Crystal; Symmetry; Theory; Resistivity rise at 300 K [% per K]; Resistivity at 77 K [μΩ cm]; Resistivity of 8nm wire along best of three axes at 300 K [μΩ cm]; Current weighted mean free path at 300 K [nm]; Drude lifetime at 300 K [fs]; Electronic thermal conductivity by Wiedemann Franz at 300 K [W/(m K)]
MgZr4Rh; P4/mmm; r²SCAN; 0.35; 8.2; 48; 4.8; 8.9; 16
HfSiSe (hafnium silicon selenide); P4/nmm; r²SCAN; 0.39; 1.9; 36; 22; 27; 50
CaCu2Si2; I4/mmm; r²SCAN; 0.39; 1.0; 17; 15; 16; 86
CsCl-type nickel monosilicide; -; r²SCAN; 0.36; 3.5; 32; 6.6; 7.3; 38
V7Ge; Pm-3; r²SCAN; 0.39; 9.3; 110; 1.7; 6.8; 8.0
TiNb2B2; P4/mbm; r²SCAN; 0.42; 1.7; 31; 5.4; 11; 33
PrRh3B2; P6/mmm; r²SCAN; 0.37; 6.3; 20; 3.7; 5.4; 20
Tm2Ni2Sn; P4/mbm; r²SCAN; 0.35; 4.9; 20; 6.0; 10; 29
Sc3Ge7; Cmmm; r²SCAN; 0.36; 4.8; 36; 6.2; 7.7; 25
LaMgAg; P-62m; r²SCAN; 0.34; 18; 63; 2.3; 5.9; 8.8
Nb2MoSn; P42/mmc; r²SCAN; 0.37; 14; 120; 3.5; 8.8; 7.1
LiCu2P2; I4/mmm; r²SCAN; 0.38; 1.4; 27; 18; 20; 73
Pt3In7; Im-3m; PBEsol + spin-orbit coupling; 0.34; 3.3; 47; 14; 16; 46
L21 Cu2HfAl; -; PBEsol + spin-orbit coupling; 0.35; 2.6; 23; 8.7; 11; 54
SrIrGe3; I4mm; PBEsol + spin-orbit coupling; 0.36; 5.0; 34; 7.8; 11; 26
Ta3W; P4/mmm; r²SCAN; 0.35; 1.9; 17; 5.4; 6.6; 66